Calculated properties

## CaRuSiSe<sub>5</sub> in P2<sub>1</sub>, monoclinic
r2SCAN results
net magnetic moment: 0.00 μB per formula unit

## Li<sub>2</sub>Lu<sub>2</sub>CO<sub>2</sub> in R-3m, rhombohedral
r2SCAN results
net magnetic moment: 0.00 μB per formula unit

## LiDyS<sub>2</sub> in R-3m, rhombohedral
PBE results
remark: other calculations of this phase find no net moment
net magnetic moment: 5.0 μB per formula unit

## Li<sub>4</sub>CaEuPb<sub>2</sub> in P4/mmm, tetragonal
r2SCAN+rVV10 results
net magnetic moment: 0.00 μB per formula unit

## TlGaSi<sub>2</sub>O<sub>6</sub> in P1, triclinic
r2SCAN results
net magnetic moment: 0.00 μB per formula unit

## Y7Ir16SbO48 in P-31m
r2SCAN results
net magnetic moment: 0.00 μB per formula unit

## FeCd2Al3Ga3 in P-62m
PBEsol+SOC results
net magnetic moment: 0.44 μB per formula unit

## Pa<sub>2</sub>GaAs in Cmcm, orthorhombic
r2SCAN results
remark: the magnetic order is undecided
net magnetic moment: 0.00 μB per formula unit

## SnO<sub>2</sub> in P3<sub>1</sub>21, trigonal
HSE06 results
net magnetic moment: 0.00 μB per formula unit

## ScVWO7 in P1
r2SCAN+rVV10 results
net magnetic moment: 0.00 μB per formula unit

## Ni3HfO5 in P21/c
r2SCAN+U results
net magnetic moment: 0.00 μB per formula unit

## In2Se3 in Cm
r2SCAN+rVV10 results
net magnetic moment: 0.00 μB per formula unit

## Pd<sub>4</sub>CuIn in P3m1, trigonal
PBEsol results
remark: doubtful
net magnetic moment: 0.29 μB per formula unit

## CoGa2O4 in Imma
HSEsol results
remark: in its own antiferromagnetic order
net magnetic moment: 0.00 μB per formula unit

## TiVW in P3m1, trigonal
r2SCAN results
net magnetic moment: 0.00 μB per formula unit

## Mn3Al22C14 in P2/c
r2SCAN results
remark: the magnetic order is undecided
net magnetic moment: 8.88 μB per formula unit

## Rh<sub>3</sub>Te<sub>8</sub> in R-3, rhombohedral
r2SCAN results
net magnetic moment: 0.00 μB per formula unit

## Zr<sub>3</sub>O<sub>5</sub>Cl<sub>2</sub> in C2/m, monoclinic
r2SCAN results
net magnetic moment: 0.00 μB per formula unit

## LaMn<sub>5</sub>P<sub>3</sub> in Cmcm, orthorhombic
PBE results
net magnetic moment: 0.00 μB per formula unit

## U2Pt2In in P4/mbm
PBEsol results
remark: not the ground state
net magnetic moment: 3.37 μB per formula unit

## Y<sub>2</sub>PtO<sub>5</sub> in P3m1, trigonal
r2SCAN results
net magnetic moment: 0.00 μB per formula unit

## MgNi3B in Pm-3m
r2SCAN results
net magnetic moment: 0.55 μB per formula unit

## Cs<sub>2</sub>SrMnI<sub>4</sub>Br<sub>2</sub> in I4/mmm, tetragonal
r2SCAN+rVV10 results
remark: another spin order may be lower
net magnetic moment: 5.0 μB per formula unit

## Zr<sub>4</sub>TaB<sub>2</sub> in P2<sub>1</sub>/m, monoclinic
r2SCAN results
net magnetic moment: 0.00 μB per formula unit

## Y<sub>2</sub>TiN<sub>2</sub> in Pbcm, orthorhombic
r2SCAN results
net magnetic moment: 0.00 μB per formula unit

## K2SeF6 in P-3m1
r2SCAN results
net magnetic moment: 0.00 μB per formula unit

## TcTa2Se6 in Cm
r2SCAN+rVV10 results
net magnetic moment: 0.00 μB per formula unit

## ScTe<sub>2</sub> in C2/m, monoclinic
rev-vdW-DF2 results
net magnetic moment: 0.00 μB per formula unit

## InGaBi<sub>2</sub> in I-42d, tetragonal
r2SCAN+rVV10 results
net magnetic moment: 0.00 μB per formula unit

## PdCu<sub>2</sub>Sb<sub>2</sub> in Pmn2<sub>1</sub>, orthorhombic
PBEsol results
net magnetic moment: 0.00 μB per formula unit

## La<sub>2</sub>CoVO<sub>6</sub> in P-1, triclinic
r2SCAN+U results
net magnetic moment: 1.0 μB per formula unit

## AlBO<sub>3</sub> in Pbca, orthorhombic
r2SCAN0 results
net magnetic moment: 0.00 μB per formula unit